DFT results

ordered KNaPS₃ (C2/m, No. 12) was studied in r2SCAN+rVV10, where its mean Bader basin volume V_Bader of K equals 21.6 Å^3, its mean Bader basin volume V_Bader of Na equals 9.4 Å^3, its mean Bader basin volume V_Bader of P equals 11.2 Å^3 and its mean Bader basin volume V_Bader of S equals 34.9 Å^3. Within DFT-r2SCAN, YPt₂B₂C (I4/mmm, No. 139) is found to have a mean Bader basin volume V_Bader of Y of 14.2 Å^3, a mean Bader basin volume V_Bader of Pt of 18.4 Å^3, a mean Bader basin volume V_Bader of B of 5.0 Å^3 and a mean Bader basin volume V_Bader of C of 16.0 Å^3. Sr₂Cu₁₂Zn₅ (R3̄m, No. 166) was studied in DFT-r2SCAN, where its mean Bader basin volume V_Bader of Sr equals 17.3 Å^3, its mean Bader basin volume V_Bader of Cu equals 14.9 Å^3 and its mean Bader basin volume V_Bader of Zn equals 13.5 Å^3. Mg₆Pt₅Ag (P2/m, No. 10) was studied in DFT-r2SCAN, where its mean Bader basin volume V_Bader of Mg equals 5.3 Å^3, its mean Bader basin volume V_Bader of Pt equals 27.2 Å^3 and its mean Bader basin volume V_Bader of Ag equals 22.1 Å^3. AgZn₃F₈ (Cm, No. 8) was studied in DFT-r2SCAN, where its mean Bader basin volume V_Bader of Ag equals 15.9 Å^3, its mean Bader basin volume V_Bader of Zn equals 8.8 Å^3 and its mean Bader basin volume V_Bader of F equals 13.9 Å^3. Within r2SCAN+U, MnTiSnO₆ (P4₂nm, No. 102) is found to have a mean Bader basin volume V_Bader of Mn of 6.7 Å^3, a mean Bader basin volume V_Bader of Ti of 6.8 Å^3, a mean Bader basin volume V_Bader of Sn of 9.7 Å^3 and a mean Bader basin volume V_Bader of O of 12.0 Å^3. Within DFT-r2SCAN, HfRhAu₂ (Pmmn, No. 59) is found to have a mean Bader basin volume V_Bader of Hf of 12.4 Å^3, a mean Bader basin volume V_Bader of Rh of 17.3 Å^3 and a mean Bader basin volume V_Bader of Au of 18.8 Å^3. RbOsO4F (C2/m) was studied in DFT-r2SCAN, where its mean Bader basin volume V_Bader of Rb equals 27.1 Å^3, its mean Bader basin volume V_Bader of Os equals 11.1 Å^3, its mean Bader basin volume V_Bader of O equals 18.5 Å^3 and its mean Bader basin volume V_Bader of F equals 16.7 Å^3. PdGeTe4 (Cmc21) was studied in r2SCAN+rVV10, where its mean Bader basin volume V_Bader of Pd equals 18.8 Å^3, its mean Bader basin volume V_Bader of Ge equals 19.2 Å^3 and its mean Bader basin volume V_Bader of Te equals 33.1 Å^3. Within r2SCAN+rVV10, In4Se (I4/m) is found to have a mean Bader basin volume V_Bader of In of 25.1 Å^3 and a mean Bader basin volume V_Bader of Se of 26.9 Å^3. Sr₂Pt₃In₄ (P6̄2m, No. 189) was studied in DFT-r2SCAN, where its mean Bader basin volume V_Bader of Sr equals 19.0 Å^3, its mean Bader basin volume V_Bader of Pt equals 29.6 Å^3 and its mean Bader basin volume V_Bader of In equals 21.6 Å^3. C₁₂H₁₀Cl₂N₂O₄Pd (P1̄, No. 2) was studied in r2SCAN+rVV10, where its mean Bader basin volume V_Bader of N equals 11.5 Å^3, its mean Bader basin volume V_Bader of H equals 4.7 Å^3, its mean Bader basin volume V_Bader of Pd equals 16.9 Å^3, its mean Bader basin volume V_Bader of C equals 9.3 Å^3, its mean Bader basin volume V_Bader of O equals 17.3 Å^3 and its mean Bader basin volume V_Bader of Cl equals 28.8 Å^3. Within DFT-r2SCAN, SrIr₂Al₅ (Immm, No. 71) is found to have a mean Bader basin volume V_Bader of Sr of 19.2 Å^3, a mean Bader basin volume V_Bader of Ir of 40.6 Å^3 and a mean Bader basin volume V_Bader of Al of 10.4 Å^3. Within DFT-r2SCAN, MgCoIrSn (F-43m) is found to have a mean Bader basin volume V_Bader of Mg of 5.0 Å^3, a mean Bader basin volume V_Bader of Co of 14.5 Å^3, a mean Bader basin volume V_Bader of Ir of 24.6 Å^3 and a mean Bader basin volume V_Bader of Sn of 16.8 Å^3. Within r2SCAN+rVV10, SrAuBi₃ (Pmn2₁, No. 31) is found to have a mean Bader basin volume V_Bader of Sr of 21.6 Å^3, a mean Bader basin volume V_Bader of Au of 29.2 Å^3 and a mean Bader basin volume V_Bader of Bi of 35.3 Å^3. Nb₆SI₉ (P1̄, No. 2) was studied in r2SCAN+rVV10, where its mean Bader basin volume V_Bader of Nb equals 15.7 Å^3, its mean Bader basin volume V_Bader of S equals 19.1 Å^3 and its mean Bader basin volume V_Bader of I equals 43.4 Å^3.